{"formula": "triclinic magnesium pyrovanadate", "case": "n-type conduction", "xc": "r2SCAN + spin-orbit coupling", "remark": "The electrons are so heavy that they may hop rather than move in bands, which the calculation assumes", "highest power factor normalised by the relaxation time at room temperature [×10¹⁰ W/(m K² s)]": 4.4, "highest power factor normalised by the relaxation time at 600 K [×10¹⁰ W/(m K² s)]": 4.9, "highest power factor normalised by the relaxation time at 900 K [×10¹⁰ W/(m K² s)]": 4.5}